compound, symmetry, method, result
sederholmite (NiSe), -, WC, volume of the conventional unit cell 60.88 Å³; number of atoms in the cell 4
orthorhombic Ti₃Te, Cmcm, DFT-PBEsol, unit cell volume 287.0 Å³; number of formula units Z 4
tetragonal BaNi₂AsP, I4mm, DFT-PBEsol, cell volume V (Z = 2) 186.5 Å³
monoclinic BaSrHf₃O₈, Cm, r2SCAN+D3(BJ), unit cell volume 406.4 Å³; number of formula units Z 2
cubic Sn, Pm3̄m, DFT-PBE, unit cell volume 29.54 Å³; number of atoms in the cell 1
cubic HgF₂, Fm3̄m, DFT-HSE06, unit cell volume 173.1 Å³; number of formula units Z 4
hexagonal Ti₂WCu₆, P6/mmm, SCAN+rVV10, cell volume 113.9 Å³; number of atoms in the cell 9
tetragonal LaBiO₂I₂, P4mm, DFT-PBEsol, conventional cell volume (Z = 1) 151.1 Å³
CaCuOS, Pmmm, DFT (LDA), conventional cell volume 61.67 Å³; number of atoms in the cell 4
monoclinic AsF, P2₁, r2SCAN+rVV10, unit cell volume 160.9 Å³; number of atoms in the cell 8
SbBr3, Pnma, r2SCAN+D4, conventional cell volume (16 atoms) 552.2 Å³
Ti₃AlC₂ MAX phase, -, PET-OMat-S (machine-learned potential), volume of the unit cell 153.3 Å³; number of formula units Z 2; volume per atom 12.77 Å³
LuYO2I2, R3m, r2SCAN+rVV10, conventional cell volume (hexagonal axes) 410.8 Å³; number of formula units Z 3; volume per atom 22.82 Å³
CaC2-type LuC₂, I4/mmm, SevenNet-0 (machine-learned potential), cell volume (Z = 2) 77.03 Å³
tetragonal Sr₂ZrHfO₆, P4/mmm, MACE-MPA-0 (machine-learned potential), volume of the conventional unit cell 144.9 Å³; number of formula units Z 1; volume per atom 14.49 Å³
rhombohedral Na₇BiO₆, R3, DFT-r2SCAN, unit-cell volume (hexagonal axes) 572.1 Å³; number of atoms in the cell 42